Calculated properties

[r2SCAN+rVV10 with HSE06 band edges] F-43m CdSe(110) on P-4m2 InGaAs2(100) [zincblende (110)], fit 3: valence offset (film less substrate) = -1.05 eV, conduction offset (film less substrate) = -0.216 eV
[r2SCAN+rVV10 with HSE06 band edges] Fm-3m NaBr(100) on R-3m KNdTe2(10-14) (remark: 4f levels left out): valence offset (film less substrate) = -2.69 eV, conduction offset (film less substrate) = 1.06 eV
[r2SCAN+rVV10 with HSE06 band edges] I4/mmm Ba2ZnN2(101) on Fm-3m ThO2(111): valence offset (film less substrate) = 4.56 eV, conduction offset (film less substrate) = -0.29 eV
[r2SCAN+rVV10 with HSE06 band edges] I4/mmm K2HgO2(001) on P42/mnm SnO2(100): valence offset (film less substrate) = 2.46 eV, conduction offset (film less substrate) = 2.89 eV